crystal & space group & method & result \\
\hline
MnNiSiO$_{4}$ & Pnma & DFT-HSE06 & volume of the conventional unit cell 306.3 Å³; number of atoms in the cell 28 \\
Ni$_{2}$NaRb$_{2}$F$_{7}$ & I4/mmm & r²SCAN+U & volume of the conventional unit cell 347.3 Å³; number of atoms in the cell 24 \\
UO2Br & Cmcm & optB86b-vdW+U & volume of the conventional unit cell 341.1 Å³; number of atoms in the cell 16 \\
cesium vanadium trichloride (CsVCl$_{3}$) & P6$_{3}$/mmc & MACE-MPA-0 (machine-learned potential) & volume of the conventional unit cell 280.5 Å³; number of atoms in the cell 10; volume per atom 28.05 Å³ \\
SnSO$_{4}$F$_{2}$ & P2$_{1}$/c & DFT-r2SCAN & volume of the conventional unit cell 401.6 Å³; number of formula units Z 4 \\
Pb$_{2}$MgBr$_{6}$ & P$\bar{3}$1m & DFT-PBEsol & volume of the conventional unit cell 284.4 Å³; number of formula units Z 1 \\
MoNb & Cmm2 & DFT-r2SCAN & volume of the conventional unit cell (Z = 6) 200.5 Å³ \\
rock-salt lanthanum phosphide & - & DFT-PBEsol & volume of the conventional unit cell (Z = 4) 213.4 Å³ \\
Pb$_{2}$Ag$_{4}$SiGeS$_{8}$ & C2 & MACE-MPA-0 (machine-learned potential) & volume of the conventional unit cell (32 atoms) 802.9 Å³ \\
IrSbAs & P21/c & DFT-r2SCAN & volume of the conventional unit cell 238.9 Å³; number of formula units Z 4; volume per atom 19.91 Å³ \\
Pt$_{4}$MoV & Pmmm & PET-OMat-S (machine-learned potential) & volume of the conventional unit cell 90.24 Å³; number of formula units Z 1 \\
In2GaAs3 & Cc & DFT-PBEsol & volume of the conventional unit cell 630.5 Å³; number of atoms in the cell 24 \\
Ga$_{13}$Rh$_{2}$ & P$\bar{1}$ & DFT-r2SCAN & volume of the conventional unit cell (Z = 1) 260.6 Å³ \\
Mo2Ru & Fd-3m & DFT-r2SCAN & volume of the conventional unit cell (Z = 8) 370.8 Å³ \\
YAsO$_{3}$ & C2/c & r²SCAN+rVV10 & volume of the conventional unit cell 1099 Å³; number of atoms in the cell 80 \\
Nb$_{6}$W & I4/mmm & PET-OMat-S (machine-learned potential) & volume of the conventional unit cell 251.1 Å³; number of atoms in the cell 14 \\
ZnTlSbBr$_{6}$ & P312 & PET-OMAD-S (machine-learned potential) & volume of the conventional unit cell (Z = 1) 299.7 Å³; volume per atom 33.30 Å³ \\
TcFeO$_{3}$ & P$\bar{1}$ & r²SCAN+U & volume of the conventional unit cell 108.8 Å³; number of formula units Z 2 \\
Al$_{4}$InAs$_{4}$Sb & I$\bar{4}$m2 & LAK & volume of the conventional unit cell (20 atoms) 522.1 Å³; volume per atom 26.10 Å³ \\
InZnCsF$_{6}$ & Imma & DFT-r2SCAN & volume of the conventional unit cell (36 atoms) 621.0 Å³ \\
MoC$_{2}$ & P6$_{2}$22 & PET-OMat-S (machine-learned potential) & volume of the conventional unit cell 79.03 Å³; number of formula units Z 3 \\
PZT 50/50 (Pb$_{2}$ZrTiO$_{6}$) & P4/mmm & DFT-PBEsol & volume of the conventional unit cell 131.9 Å³; number of atoms in the cell 10 \\
Au$_{2}$CaBaSb$_{2}$ & P$\bar{3}$m1 & r²SCAN+rVV10 & volume of the conventional unit cell (6 atoms) 165.4 Å³ \\
sodium yttrium oxide (NaYO$_{2}$) & R$\bar{3}$m & DFT-PBEsol & volume of the conventional unit cell (hexagonal axes, Z = 3) 164.0 Å³; volume per atom 13.66 Å³ \\
HfSiC$_{2}$ & P6$_{3}$mc & WC & volume of the conventional unit cell 104.7 Å³; number of formula units Z 2 \\
SmKTe$_{2}$ & R$\bar{3}$m & DFT-r2SCAN & volume of the conventional unit cell (hexagonal axes, Z = 3) 454.8 Å³ \\
Ag3Cu3Sn2 & Amm2 & PET-OMat-S (machine-learned potential) & volume of the conventional unit cell 274.6 Å³; number of formula units Z 2; volume per atom 17.16 Å³ \\
KNiF4 & P21/c & r²SCAN+rVV10 & volume of the conventional unit cell 155.2 Å³; number of atoms in the cell 12; volume per atom 12.93 Å³ \\
MoCu2Al & P4/mmm & DFT-PBE & volume of the conventional unit cell 53.80 Å³; number of formula units Z 1 \\
Al$_{5}$Ni$_{3}$ & P4/mmm & PET-MAD-S 1.6 (machine-learned potential) & volume of the conventional unit cell (8 atoms) 102.0 Å³; volume per atom 12.75 Å³ \\
Fe$_{3}$CaSr$_{2}$Si$_{6}$ & C2/m & DFT-r2SCAN & volume of the conventional unit cell (Z = 2) 435.7 Å³ \\
ReTiS$_{2}$Se$_{2}$ & P$\bar{6}$m2 & rev-vdW-DF2 & volume of the conventional unit cell (6 atoms) 118.9 Å³ \\